First-principles data

Mg2Ni3Si [R-3m] | HSE06 (remark: doubtful: it includes the strain energy of another functional's geometry) | ΔH<sub>f</sub> -0.48 eV/atom
Ti<sub>6</sub>Ge<sub>2</sub>Pt [P-62m] | r2SCAN | single-crystal elastic constant C33 164.2 GPa | single-crystal elastic constant C44 91.60 GPa | VRH Poisson's ratio 0.299 | longitudinal sound velocity v<sub>l</sub> (polycrystalline) 5.768 km s⁻¹ | shear sound speed (polycrystalline) 3.087 km s⁻¹ | θ<sub>D</sub>^el 403.8 K
K<sub>2</sub>UO<sub>2</sub>(C<sub>2</sub>O<sub>4</sub>)(SO<sub>4</sub>)·3H<sub>2</sub>O [P-1] | r²SCAN+U | E_above_hull 33 meV atom⁻¹ | mass density 3.03 g cm⁻³
wurtzite BN, (10-10) face, terminated by BN over BN, from the bulk band edges | HSE06 | valence band maximum below the vacuum level 7.12 eV
Pd<sub>4</sub>In [Imma] | MACE-MPA-0 (machine-learned potential) | ΔH<sub>f</sub> -0.30 eV/atom
RbScO<sub>2</sub> [R-3m], 300 K | r2SCAN | κ<sub>lat</sub> (a axis) 9.9 W m⁻¹ K⁻¹ | lattice thermal conductivity along the b axis 9.9 W m⁻¹ K⁻¹ | κ<sub>L</sub> along c 6.1 W m⁻¹ K⁻¹
hexagonal LiAl<sub>2</sub>(OH)<sub>6</sub>Cl | r²SCAN+rVV10 (remark: without LO-TO splitting) | maximum zone-center phonon frequency (no LO-TO splitting) 3715 cm-1
KLiCoO<sub>3</sub> [Cmcm] | r²SCAN+U shifted to the HSE06 gap | n(0) 2.19 | electronic part of the relative permittivity (ε<sub>el</sub>) 4.78 | n at 589 nm 2.53 | birefringence Δn at long wavelengths 0.230 | birefringence at a wavelength of 589 nm 0.434 | direct absorption onset at α = 1 μm⁻¹ 2.19 eV
La<sub>6</sub>PdTe<sub>5</sub> [C2/m] | r²SCAN+rVV10 | lanthanum 5d density of states at the Fermi energy per eV per lanthanum atom 0.75 | lanthanum 4f density of states at the Fermi energy per eV per lanthanum atom 0.094 | palladium 4d density of states at the Fermi energy per eV per palladium atom 0.060 | tellurium 5s density of states at the Fermi energy per eV per tellurium atom 0.005 | tellurium 5p density of states at the Fermi energy per eV per tellurium atom 0.060
Sr<sub>2</sub>PtAlO<sub>6</sub> [P-1] | r2SCAN | optical absorption per unit volume of a small spherical particle in water between 400 and 700 nm 3.1 μm²/μm³ | optical absorption per unit volume of a small spherical particle in water between 700 and 1350 nm 5.5 μm²/μm³
Mo<sub>2</sub>C<sub>8</sub>O<sub>2</sub>NCl<sub>4</sub> [Amm2] | PBEsol | ΔH<sub>f</sub> -0.62 eV/atom
Sc<sub>3</sub>Mg<sub>4</sub>Ag [P4/mmm] | r2SCAN | plasma frequency ω<sub>p</sub> 3.04 eV | root-mean-square Fermi velocity 3.35 ×10⁵ m/s | product of resistivity and mean free path 19.5 ×10⁻¹⁶ Ω m² | minimum plasma frequency 2.92 eV | largest principal plasma frequency 3.09 eV | ρλ product along the best axis 18.8 ×10⁻¹⁶ Ω m²
BaZnSi<sub>3</sub>O<sub>8</sub> [P-1] | r2SCAN | electron effective mass along a direction 13° from [10−1] 0.47 m_e | electron effective mass along a direction 19° from [101] 0.49 m_e | m<sub>e</sub>* at 22° from the (010) plane normal 0.50 m_e
BaPtCdGa<sub>2</sub> [I-4m2] | PET-OMat-S (machine-learned potential) | volume 23.8 Å^3/atom
Co<sub>3</sub>GeSb<sub>5</sub> [P2/m] | r2SCAN | magnetic polarization J 0.020 T | spin polarization of the density of states at the Fermi level 5 %
OsO4 [I-42m], at 6 GPa | HSE06+BSE | optical gap (lowest bright exciton) 3.394 eV